We ran r2SCAN+rVV10 on amorphous SiO2-Al2O3-B2O3-BaO (molar ratio 65:18.7:6.2:10) (remark: a learned potential made the glass) and found that its vibrational entropy S_vib at 300 K is 1.83 k_B per atom and its zero-point energy (ZPE) is 99.4 meV/atom. When trigonal TiNb3Ge2C2 in P3m1, no. 156 is calculated with r2SCAN, the convex hull distance ΔE_hull is 25 meV/atom, the cohesive energy (E_coh) is 6.53 eV per atom, the DOS at EF is 0.51 per eV per atom, the unenhanced Sommerfeld coefficient γ is 9.60 mJ/(mol K²) and the density is 7.30 g/cm³. We ran r2SCAN on SnSi4C5 in I-4m2 and found that its lowest optical phonon frequency at Γ (imaginary shown as negative) is 144.7 cm⁻¹, its average linear thermal expansion coefficient at 300 K is 2.555 ppm/K, its thermodynamic Grüneisen parameter γth at 300 K is 0.740, its Cp at 300 K is 145.8 J/(mol K) and its entropy at 298.15 K is 110.2 J/(mol K). When half-Heusler ZrNiBi is calculated with PBEsol+DMFT, the Sommerfeld coefficient γ is 4.956 mJ/(mol K²). We ran r2SCAN on Hf2MnGa in P4/mmm and found that its convex hull distance ΔE_hull is 115 meV/atom, its cohesive energy (E_coh) is 4.99 eV per atom, its DOS at EF is 0.19 per eV per atom, its unenhanced Sommerfeld coefficient γ is 1.76 mJ/(mol K²), its density is 11.9 g/cm³ and its heat of formation with spin-orbit effects included is -0.294 eV per atom. When Sr2Ir in Fm-3m is calculated with PBEsol, the lowest optical phonon frequency at Γ (imaginary shown as negative) is 105.8 cm⁻¹, the average linear thermal expansion coefficient at 300 K is 14.55 ppm/K, the thermodynamic Grüneisen parameter γth at 300 K is 1.345, the Cp at 300 K is 76.41 J/(mol K) and the entropy at 298.15 K is 142.95 J/(mol K). We ran PBEsol+DMFT at 600 K with a fixed double counting on V2SiC in P63/mmc and found that its proportion of states on the magnetic ions at the poorer edge of the DMFT band gap, defined as 0 if the gap is absent or set by a broad band is 0.00 % and its electronic heat capacity coefficient by DMFT is 6.48 mJ/(mol K²). We ran r2SCAN+rVV10 on amorphous Si0.72Ca0.17Y0.11O1.02N0.5 (remark: a learned potential made the glass) and found that its vibrational entropy S_vib at 300 K is 1.76 k_B per atom and its zero-point energy (ZPE) is 95.7 meV/atom.